r2SCAN run on lithium orthoarsenate in Pmn2₁, evaluated at temperature T = 300 K finished: lattice thermal conductivity = 16 W/(m K), isotopically pure lattice thermal conductivity = 16 W/(m K), lattice thermal conductivity in 100 nm grains = 9.5 W/(m K), lattice thermal diffusivity = 5.6 mm²/s, isochoric heat capacity = 2.78 MJ/(m³ K), heat capacity weighted anharmonic linewidth percent of frequency = 1.1
r2SCAN+U run on MgMn₂SnO₆ (magnesium manganese tin oxide) in R3, evaluated at temperature T = 600 K finished: lattice thermal conductivity (a) = 4.1 W/(m K), lattice thermal conductivity (b) = 4.1 W/(m K), lattice thermal conductivity (c) = 3.1 W/(m K)
r2SCAN run on ZnBe3O4 in I-42m, at 300 K finished: lattice thermal conductivity (a) = 39 W/(m K), lattice thermal conductivity (b) = 39 W/(m K), lattice thermal conductivity (c) = 41 W/(m K)
r2SCAN run on HoMoO4F in P21/c, at 300 K finished: lattice thermal conductivity (a) = 2.7 W/(m K), lattice thermal conductivity (b) = 2.3 W/(m K), lattice thermal conductivity (c) = 3.0 W/(m K)